First-principles data

| Crystal | Symmetry | System | Method | Remark | Result |
|---|---|---|---|---|---|
| ferroelectric orthorhombic HfO2 | - | Mn interstitial defect, growth conditions most conducive to defect formation | r2SCAN with HSE06 band edges | further charges may be stable | formation energy (charge +4, Fermi level at VBM) -7.37 eV; formation energy (charge +3, Fermi level at VBM) -5.45 eV; formation energy (charge +2, Fermi level at VBM) -2.90 eV; formation energy (charge 0, Fermi level at VBM) 4.91 eV; formation energy (charge -1, Fermi level at VBM) 9.33 eV |
| lithium tantalum oxide (Li2TaO3) | Immm | - | r²SCAN | - | CIELAB lightness L* 65; a* coordinate in CIELAB color space -5; CIELAB b* 11; chroma (C*_ab) 12 |
| hafnium nitride (Hf6N) | P-31m | - | r²SCAN | - | optical dielectric constant (real part, 633 nm) 6.6; imaginary part of the dielectric function at 633 nm 20 |
| La7Ti8Sb8AsO48 | P1 | - | HSE06 | - | magnetic moment per atom 0.0 Bohr magnetons per atom |
| potassium barium uranium telluride (K2BaUTe4) | P2/m | - | r2SCAN+rVV10 | - | VB1–VB2 splitting in the spin channel of the VBM 0.31 eV |
| AgC6F5 | Cmcm | - | evGW@r2SCAN | - | calculated energy gap 5.9 eV |
| silver zinc chromium selenide (Ag3ZnCr8Se16) | R3m | - | r²SCAN | - | μ_0M 0.42 T; spin polarization at the Fermi level 54 % |
| MnPo | P4/nmm | - | r2SCANh | - | calculated energy gap 2.1 eV |
| Mg3SSe2 | Immm | - | LDA | doubtful: it includes the strain energy of another functional's geometry | enthalpy of formation -1.4 eV/atom |
| O6PoTi2(310) slab | Pbcn | - | r²SCAN | - | γ_surf 0.8 J/m2 |
| magnesium platinum vanadium oxide (Mg5PtV12O36) | P-1 | (1-10) surface plane | r²SCAN | - | E_vac − E_VBM 7.4 eV |
| intermetallic Ti3Ru2Rh | P4/mmm | - | r²SCAN | - | (ρλ)_max (worst transport axis) 19.1 ×10⁻¹⁶ Ω m² |
| intermetallic InBi4 | C2/m | - | r2SCAN+rVV10 | - | DOS(E_F) 0.51 per eV per atom |
| amorphous Si48B18Zn18K16 oxide | - | - | r2SCAN+rVV10 | a learned potential made the glass; the cells have voids | optical relative permittivity ε_opt 2.29; static permittivity ε_s 5.71 |
| ScMgPd | I4mm | - | r²SCAN | - | absolute value of the nuclear quadrupole coupling constant of magnesium 0.683 MHz; maximum magnesium nuclear quadrupole resonance (NQR) frequency 0.205 MHz; principal component of the electric field gradient at the palladium site -3.16 ×10²¹ V/m²; Pd-site field-gradient asymmetry parameter 0.00; absolute value of the nuclear quadrupole coupling constant of palladium 50.5 MHz; maximum palladium nuclear quadrupole resonance (NQR) frequency 15.1 MHz |
| MnV2Br6 | C2/m | - | r2SCAN+U+rVV10 | - | average volume of manganese atoms by Bader partitioning 12.0 Å³; average volume of vanadium atoms by Bader partitioning 12.1 Å³; average volume of bromine atoms by Bader partitioning 33.0 Å³ |
| intermetallic Zr2V3Cr | R-3m | vanadium-site Nb, substitution level 1/12 | mBEEF | - | near-Fermi-level density of states (DOS, window half-width ≈ 0.4 eV) 1.343 states/eV per atom |
| La2Au3Zn5 | Ibam | - | r²SCAN | - | intraband plasma frequency 3.38 eV; Fermi-surface rms average of v_F 4.06 ×10⁵ m/s; ρ_0λ product 18.9 ×10⁻¹⁶ Ω m²; lowest Drude plasma frequency 2.98 eV; largest principal plasma frequency 3.88 eV; best-axis ρλ 13.9 ×10⁻¹⁶ Ω m² |
| intermetallic ScNiCoIn | F-43m | - | GAM | - | average volume per atom 16 Å^3/atom |
| CO2Sc2Ta | P63/mmc | - | r²SCAN | - | magnetic moment per atom 0.0 Bohr magnetons per atom |
| Br5ClTl3 | C2/m | - | r2SCAN+rVV10 | - | Tl–Br nearest-neighbor distance 2.59 Å; Tl–Cl nearest-neighbor distance 2.74 Å |
| calcium vanadium oxide (Ca5VO6) | C2/m | - | r2SCAN+U and HSE06 | - | highest polar LO phonon frequency 583 cm-1 |
| zirconium gold germanide (Zr3Au4Ge4) | Pm | - | r²SCAN | - | calculated fundamental gap including spin–orbit effects 0.00 eV |
| lithium niobium oxide (LiNb2O5) | Cmcm | - | Boltzmann equation in r2SCAN | without scattering by electrons | lattice thermal conductivity anisotropy ratio κ_max/κ_min at 300 K (BTE, r2SCAN) 1.53; r2SCAN phonon thermal conductivity κ_ph in the direction of poorest heat conduction at 300 K 5.78 W m⁻¹ K⁻¹; average κ_L at 300 K (BTE, r2SCAN) 6.90 W m⁻¹ K⁻¹ |